Calculations on rutile-type CaBr$_2$ with hybrid DFT (HSE06) yield a volume of the unit cell of 205.3 Å³ and a number of formula units Z of 2.

With DFT (PBEsol), we obtain for Cs2SiP2 (space group Ibam) a volume of the unit cell of 640.0 Å³ and a number of atoms in the cell of 20.

Calculations on monoclinic SnZrSr$_2$O$_6$ (space group C2/m, monoclinic) with DFT (PBE) yield a volume of the unit cell (20 atoms) of 279.7 Å³.

Calculations on IrRuCuAl (space group F-43m) with DFT (r2SCAN) yield a volume of the unit cell (16 atoms) of 208.9 Å³ and a volume per atom of 13.06 Å³.

Calculations on hexagonal Tl$_3$Sc$_5$ (space group P6$_3$/mcm, hexagonal) with DFT (PBE) yield a volume of the unit cell (Z = 2) of 389.0 Å³ and a volume per atom of 24.31 Å³.

With rVV10, we obtain for trigonal Ge$_5$C$_7$ (space group P3m1, trigonal) a volume of the unit cell of 143.2 Å³ and a number of atoms in the cell of 12.

Calculations on trigonal AlNiSi$_2$ (space group P3m1, trigonal) with r2SCAN+rVV10 yield a volume of the unit cell of 733.9 Å³ and a number of atoms in the cell of 48.

Calculations on In2Al2SbAs2P (space group Pmm2) with DFT (PBE) yield a volume of the unit cell (8 atoms) of 216.8 Å³ and a volume per atom of 27.10 Å³.

With DFT (r2SCAN), we obtain for tetragonal Mo$_3$Nb$_2$GdH$_4$ (space group P4/mmm, tetragonal) a volume of the unit cell of 121.9 Å³ and a number of atoms in the cell of 10.

Calculations on orthorhombic GeO$_2$ (space group Fddd, orthorhombic) with DFT (PBEsol) (remark: doubtful) yield a volume of the unit cell of 811.8 Å³ and a number of atoms in the cell of 48.

Calculations on simple cubic Ge with SCAN yield a volume of the unit cell (1 atom) of 19.19 Å³.

With PET-MAD-S 1.6 (machine-learned potential), we obtain for Pb3Ge7 (space group Cm) a volume of the unit cell (20 atoms) of 561.1 Å³ and a volume per atom of 28.05 Å³.

Calculations on hexagonal Zn$_{10}$Sc$_4$Sr$_3$ (space group P-6m2, hexagonal) with DFT (PBEsol) yield a volume of the unit cell of 384.2 Å³, a number of atoms in the cell of 17 and a volume per atom of 22.60 Å³.

Calculations on tetragonal SnAg$_8$ (space group I4/mmm, tetragonal) with DFT (PBEsol) yield a volume of the unit cell of 311.4 Å³, a number of formula units Z of 2 and a volume per atom of 17.30 Å³.

Calculations on MgZn7SeTe7 (space group Pmm2) with r2SCAN+D3(BJ)-ATM yield a volume of the unit cell of 447.6 Å³ and a number of formula units Z of 1.

Calculations on rocksalt HfC with DFT (PBEsol) yield a volume of the unit cell of 97.66 Å³ and a number of atoms in the cell of 8.

Calculations on hexagonal Sb (space group P6$_3$/mmc, hexagonal) with DFT (PBE) yield a volume of the unit cell of 54.97 Å³, a number of atoms in the cell of 2 and a volume per atom of 27.49 Å³.

With DFT (PBEsol), we obtain for La2PtMgN (space group P4/mmm) a volume of the unit cell of 104.0 Å³, a number of atoms in the cell of 5 and a volume per atom of 20.80 Å³.

With r2SCAN+rVV10, we obtain for stannite ZnCu$_2$SiTe$_4$ a volume of the unit cell (16 atoms) of 419.5 Å³.

With PET-OMat-S (machine-learned potential), we obtain for Ge4S2SeTe (space group R3m) a volume of the unit cell (hexagonal axes, 24 atoms) of 566.6 Å³.

Calculations on monoclinic In$_{14}$O$_{15}$ (space group Cm, monoclinic) with r2SCANh yield a volume of the unit cell (Z = 2) of 1032 Å³.

Calculations on CaNb3O8 (space group Cm) with DFT (r2SCAN) yield a volume of the unit cell of 345.4 Å³, a number of atoms in the cell of 24 and a volume per atom of 14.39 Å³.

With DFT (PBEsol), we obtain for trigonal SnTlAgCl$_6$ (space group P312, trigonal) a volume of the unit cell of 266.2 Å³ and a number of formula units Z of 1.

With PET-OMat-S (machine-learned potential), we obtain for monoclinic GaNi$_2$S$_3$ (space group Cc, monoclinic) a volume of the unit cell of 417.5 Å³ and a number of formula units Z of 4.

With DFT (r2SCAN), we obtain for monoclinic CoRu$_4$WMo$_2$ (space group C2/m, monoclinic) a volume of the unit cell (Z = 2) of 223.6 Å³.

With optB86b-vdW, we obtain for rocksalt TlCl a volume of the unit cell (8 atoms) of 261.4 Å³.

With r2SCAN+rVV10, we obtain for monoclinic In$_3$Sc$_2$Y$_3$N$_8$ (space group Cm, monoclinic) a volume of the unit cell (Z = 2) of 417.6 Å³ and a volume per atom of 13.05 Å³.

With MACE-MPA-0 (machine-learned potential), we obtain for ZnSiSb2 (space group R3m) a volume of the unit cell (hexagonal axes) of 344.5 Å³ and a number of formula units Z of 3.

Calculations on rhombohedral Sn$_2$CuAs$_2$ (space group R-3m, rhombohedral) with rev-vdW-DF2 yield a volume of the unit cell (hexagonal axes, Z = 3) of 343.1 Å³.

With RPBE, we obtain for alpha-Zn$_2$BaAs$_2$ a volume of the unit cell of 493.8 Å³ and a number of formula units Z of 4.

Calculations on cubic GaCuPdMg (space group F-43m, cubic) with DFT-LDA yield a volume of the unit cell of 220.7 Å³ and a number of formula units Z of 4.

With DFT-LDA, we obtain for orthorhombic Ba$_4$Se$_2$STe (space group Pmmm, orthorhombic) a volume of the unit cell of 279.4 Å³ and a number of formula units Z of 1.